With r2SCAN, we obtain for rhombohedral LiTl(CO3)2 (space group No. 148) a hole mass (in the ab plane) of 2.4 m_e and a hole mass (along c) of 35 m_e.
Calculations on TlTaWO6 (space group Ima2) (at 300 K) with r2SCAN yield a lattice thermal conductivity within one 100 nm grain (a) of 1.7 W/(m K), a lattice thermal conductivity within one 100 nm grain (b) of 1.4 W/(m K) and a lattice thermal conductivity within one 100 nm grain (c) of 1.4 W/(m K).
Calculations on a S-site vacancy in orthorhombic BaCu6Ge2S8 (space group No. 57) (Wyckoff position 4d (0.42, 0.77, 0.25), growth conditions most favorable for the defect) with r2SCAN with HSE06 band edges (remark: further charges may be stable) yield a formation energy with Fermi level at valence band top (charge 0) of 0.89 eV, a formation energy with Fermi level at valence band top (charge -1) of 2.86 eV and a formation energy with Fermi level at valence band top (charge -2) of 4.56 eV.
Calculations on La3Zn2Ge (space group P-3m1) with r2SCAN yield a states at the Fermi level of 0.96 per eV per atom.